DFT results

* Cu$_{6}$NiPt [P4/mmm]: MACE-MPA-0 (machine-learned potential) C44 91.51 GPa, ν$_{VRH}$ 0.330, polycrystalline longitudinal elastic wave velocity v$_{l}$ 4.630 km/s, transverse wave speed c$_{T}$ in a polycrystalline solid 2.331 km/s, elastic-constant Debye temperature T$_{D}$ 336.5 K
* SnRh$_{6}$Ta [P4/mmm]: DFT-r2SCAN avg. Bader vol. (Ta) 11.9 Å3, avg. Bader vol. (Rh) 15.3 Å3, avg. Bader vol. (Sn) 14.3 Å3
* ReZnPb$_{2}$O$_{6}$ [I4/m]: SevenNet-l3i5 (machine-learned potential) volume per atom 13.1 A^3/atom
* CaBaTe$_{4}$ [P4/nbm]: HSE06 + spin-orbit coupling intrinsic S at 600 K 34 uV/K, intrinsic S at 900 K 10 uV/K
* Hg$_{2}$BiCsS$_{4}$ [I222]: r²SCAN shifted to the HSE06 gap + spin-orbit coupling theoretical energy difference ΔE (absorption onset minus band gap) 0.08 eV, direct absorption onset at α = 10 μm⁻¹ 2.16 eV, coefficient of direct absorption for 589 nm light 8.3 per μm, limiting efficiency of a 0.5-micrometre-thick solar cell based on the direct absorption spectrum 24.6 %
* tetragonal Ni$_{2}$BaAs$_{2}$ [I4/mmm]: DFT-PBEsol volume per atom 19.3 A^3/atom
* Rh$_{5}$MnSe$_{8}$ [F$\bar{4}$3m]: DFT-r2SCAN volume per atom 20.2 A^3/atom
* Zn$_{2}$MgSr$_{6}$ [Immm]: DFT-r2SCAN net spin moment 0.03 Bohr magnetons per atom
* Co$_{3}$TeO$_{8}$ [C2/c]: r²SCAN+U+rVV10 Co–O nearest-neighbor distance 1.84 Å, Te–O nearest-neighbor distance 1.93 Å
* Ga$_{5}$AgSe$_{4}$S$_{4}$ [P$\bar{4}$2m], conduction-band electrons: r²SCAN + spin-orbit coupling (remark: The undoped crystal's own electrons and holes change the coefficient by 10 μV/K or more up to 10¹⁸ per cm³ at 900 K, and the second set's often at heavier doping and lower temperature too. Those values hang on the gap, and on giving electrons and holes the same relaxation time. r2SCAN usually makes a gap too narrow. HSE06 gives these bands a gap of 1.49 eV) thermoelectric power at 300 K and a carrier density of 1e+18 cm⁻³ -297 uV/K, thermoelectric power at 300 K and a carrier density of 1e+19 cm⁻³ -124 uV/K, thermoelectric power at 300 K and a carrier density of 1e+20 cm⁻³ -54 uV/K
* Ag2Au7Zn2 [P-1]: DFT-r2SCAN average Ag Bader charge 0.15 e, average Au Bader charge -0.22 e, average Zn Bader charge 0.63 e
* SnSr$_{2}$Te$_{3}$ [Immm]: HSE06 + spin-orbit coupling σ/τ at zero doping and T = 900 K 0.0025 ×10¹⁸ per Ω m s
* Ga$_{3}$B$_{4}$N$_{6}$As [R3m]: PET-MAD-S 1.6 (machine-learned potential) C44 85.31 GPa, ν$_{VRH}$ 0.348, polycrystalline longitudinal elastic wave velocity v$_{l}$ 7.826 km/s, transverse wave speed c$_{T}$ in a polycrystalline solid 3.779 km/s, elastic-constant Debye temperature T$_{D}$ 600.9 K
* SrAs$_{2}$O$_{6}$ [P$\bar{3}$1m]: DFT-r2SCAN (remark: without LO-TO splitting) highest Γ-point phonon frequency 756 cm-1
* RuSc$_{2}$BiO$_{8}$ [Cmmm]: DFT-r2SCAN avg. Bader vol. (Bi) 13.4 Å3, avg. Bader vol. (Sc) 8.4 Å3, avg. Bader vol. (Ru) 9.9 Å3, avg. Bader vol. (O) 13.2 Å3
* Ca$_{4}$BaTe$_{5}$ [C2/m], conduction-band electrons: HSE06 + spin-orbit coupling maximum PF/τ at 300 K 10 ×10¹⁰ W/(m K² s), maximum PF/τ at 600 K 28 ×10¹⁰ W/(m K² s), maximum PF/τ at 900 K 46 ×10¹⁰ W/(m K² s)